r²SCAN+rVV10 predicts that cubic MgSe (P4332) has a unit-cell volume (Z = 4) of 340.3 Å³. r²SCAN+U gives orthorhombic Co7O2(AsO6)(AsO4) (Imma) a unit-cell volume of 899.6 Å³ and a number of formula units Z of 4. DFT-HSE06 predicts that rhombohedral Al2B5N6P (R3m) has a unit-cell volume (hexagonal axes) of 333.0 Å³, a number of atoms in the cell of 42 and a volume per atom of 7.928 Å³. DFT-PBEsol predicts that cubic YAu2Al (Fm-3m) has a unit-cell volume (16 atoms) of 306.4 Å³. DFT (LDA) predicts that rhombohedral SnSiO3 (R-3) (remark: doubtful: it relaxed to a cell whose proportions differ from the given one's by over 8%) has a unit-cell volume (hexagonal axes, Z = 6) of 387.0 Å³. DFT (LDA) gives cubic ZnZrRuRh (F-43m) a unit-cell volume of 234.4 Å³, a number of formula units Z of 4 and a volume per atom of 14.65 Å³. optB86b-vdW predicts that Ta2TcSbS6 (Amm2) has a unit-cell volume (Z = 6) of 1158 Å³. r²SCAN+rVV10 gives monoclinic BaTi2Se5 (P21/m) a unit-cell volume of 1584 Å³, a number of atoms in the cell of 64 and a volume per atom of 24.75 Å³. DFT (LDA) gives trigonal PbMoSe4 (P3m1) a unit-cell volume of 134.7 Å³ and a number of atoms in the cell of 6. DFT-HSE06 gives cubic Mg4Te3O (P-43m) a unit-cell volume (8 atoms) of 209.7 Å³ and a volume per atom of 26.21 Å³. DFT-r2SCAN gives monoclinic Co6Ga4SnGe3 (C2) a unit-cell volume of 373.8 Å³ and a number of formula units Z of 2. DFT-PBEsol gives triclinic ordered Mg0.25Zn0.75SnAs2 (P1) a unit-cell volume of 409.8 Å³ and a number of atoms in the cell of 16.